Computed values

1. Mn<sub>2</sub>NiPt<sub>9</sub> (space group P-3m1): HSE06 hybrid DFT (remark: doubtful) volume of the unit cell (12 atoms) 178.3 Å³
2. Ta<sub>3</sub>Hf<sub>2</sub>C<sub>5</sub> (space group I4/mmm): PET-MAD-S 1.6 (machine-learned potential) unit cell volume 232.2 Å³, number of atoms in the cell 20